Calculated properties

compound, symmetry, method, result
Ag3Al5, #38, PET-OMat-S (machine-learned potential), unit-cell volume (16 atoms) 270.2 Å³
GaSi2Sb, P-421m, r2SCAN+rVV10, unit-cell volume 1149 Å³; number of formula units Z 12; volume per atom 23.93 Å³
Fe2NiSn3, Cmmm, DFT (LDA), cell volume V (Z = 2) 196.8 Å³
Sc4Ge4NO2F27, Pm, r2SCAN+rVV10, cell volume (38 atoms) 573.4 Å³; volume per atom 15.09 Å³
HfVNb2N4, P2/m, PET-OMat-S (machine-learned potential), volume of the conventional unit cell (8 atoms) 85.73 Å³
WIr, P4/nmm, DFT-r2SCAN, unit cell volume 120.6 Å³; number of atoms in the cell 8
CuPt-ordered InGaSb2, #160, r2SCAN+D3(BJ), "cell volume V (hexagonal axes, 12 atoms) 378.3 Å³"
titanium trialuminide, #2, MEAM (force field), unit-cell volume 65.61 Å³; number of formula units Z 1; volume per atom 16.40 Å³